LaSb₂ (lanthanum diantimonide) (P2₁/c) by PBEsol → unit cell volume (Z = 4) 352.1 Å³
ThS₂ (thorium disulfide) (Fm-3m) by r²SCAN+rVV10 → unit cell volume 295.1 Å³, number of formula units Z 4
In₄AlP₄Bi (Imm2) by HSE06 → unit cell volume 532.4 Å³, number of atoms in the cell 20
Ru₂RhAg (P3m1) by PET-OMat-S (machine-learned potential) → unit cell volume (4 atoms) 59.13 Å³, volume per atom 14.78 Å³